Simulation summary

LaRh2 (110)/B6P (10-11) interface; r²SCAN+rVV10 with HSE06 band edges (remark: this method failed a lab check: a barrier's change between two metals on one substrate); electron barrier: 1.73 eV; hole barrier: 1.47 eV
Zn5In2S8 in I-4m2; r2SCAN meta-GGA; largest longitudinal e: 0.15 C/m²; largest longitudinal d: 1.9 pC/N; largest shear d: 3.4 pC/N; size of hydrostatic d: 0.0 pC/N; largest longitudinal g: 23.1 mV m/N; largest thickness coupling k2: 0.3 %
Ti2O (01-11) on CaTiO3 (001); r²SCAN+rVV10; shortest distance across: 1.99 Å; interface dipole: 0.07 eV
ScAsS in P21/m, monoclinic; r2SCAN meta-GGA; energy of formation: -1.52 eV/atom
manganese distannide (101) in I4/mcm, tetragonal; r2SCAN meta-GGA; surface energy: 0.71 J/m2
WSe2 (0001)/Bi2O2Se (112) heterostructure; r²SCAN+rVV10 with HSE06 band edges; valence offset (film less substrate): 0.199 eV; conduction offset (film less substrate): 0.666 eV
Ho2Te4O11 in C2/c, monoclinic, temp. 300 K; r2SCAN meta-GGA; frequency below which heat is carried in 100 nm grains (50%): 49 cm-1; frequency below which heat is carried in 100 nm grains (90%): 188 cm-1
MnGa5 intermetallic in I4/mcm, tetragonal; r2SCAN meta-GGA; field gradient Vzz (Mn): -2.21 ×10²¹ V/m²; field gradient's asymmetry (Mn): 0.00; quadrupole coupling size (Mn): 17.6 MHz; highest NQR line (Mn): 5.29 MHz
holmium ruthenium silicide HoRu2Si2 in I4/mmm, tetragonal; r2SCAN meta-GGA; reflectance (450 nm): 38 %; reflectance (550 nm): 46 %; reflectance (633 nm): 47 %; reflectance (650 nm): 46 %
Sc6FeGa2 in P-62m, (10-10) surface, ending in Sc over Ga; r2SCAN meta-GGA; tensile surface stress averaged over directions: 0.7 N/m
potassium binoxalate (11-2) in P21/c, monoclinic, top layer O, then K; r²SCAN+rVV10; surface energy: 0.21 J/m2
thallium chromium sulfide Tl3CrS3 in P21/m, monoclinic; r²SCAN+rVV10; sizes of spin moments (with spin-orbit coupling, Cr): 2.79 μB
Co2NbIn intermetallic in P4/mmm, tetragonal; r2SCAN meta-GGA; nearest neighbours (Co–Nb): 2.61 Å; nearest neighbours (Co–In): 2.78 Å
Ba2Ir2Sn intermetallic in C2/c, monoclinic; r2SCAN meta-GGA; energy of formation: -0.46 eV/atom
Sc8Pd2Pt intermetallic in C2/m, monoclinic; r2SCAN meta-GGA; nearest neighbours (Sc–Pd): 2.62 Å; nearest neighbours (Sc–Pt): 2.75 Å
Fe3NiAl4 intermetallic in P4/mmm, tetragonal; r2SCAN meta-GGA; shear modulus: 81.3 GPa; Young's modulus: 205 GPa; Poisson ratio: 0.26; density: 5.52 g/cm³; hydrostatic bulk modulus: 143 GPa; universal anisotropy index: 1.3
barium bismuth indium sulfide Ba2BiInS5 in Cmc21, orthorhombic, V_S, Wyckoff position 4a (0, 0.5, 0.91); r²SCAN+rVV10 with HSE06 band edges (remark: further charges may be stable); zero phonon line (hole capture at charge +1): 1.28 eV; classical barrier to nonradiative capture (hole capture at charge +1): 0.00 eV
ScNbAs in P4/nmm; r2SCAN meta-GGA; shear modulus: 51.5 GPa; Young's modulus: 137 GPa; Poisson ratio: 0.33; density: 6.38 g/cm³; hydrostatic bulk modulus: 132 GPa; universal anisotropy index: 9.7
Cu5Al intermetallic in Amm2, orthorhombic; r2SCAN meta-GGA; colour CIELAB (L*): 87; colour CIELAB (a*): 2; colour CIELAB (b*): 7; colour CIELAB (C*): 7
CaC4O4 in I41/amd; AM05; energy of formation: -1.15 eV/atom
Na3Fe2SbO6 in C2/m, monoclinic; r²SCAN+U; nearest neighbours (Sb–O): 2.01 Å; nearest neighbours (Fe–O): 2.15 Å; nearest neighbours (Na–O): 2.34 Å
Ba2SeBr2 in R-3m, rhombohedral; r²SCAN+rVV10; nearest neighbours (Ba–Br): 3.19 Å; nearest neighbours (Ba–Se): 3.34 Å
AlAu7 intermetallic in P2/m, monoclinic; EAM (force field); bulk modulus: 149 GPa
Pt2AuSn4 intermetallic in R-3m, rhombohedral, (0001)-oriented surface, film thickness 9.2 Å; r2SCAN meta-GGA; surface energy: 0.85 J/m2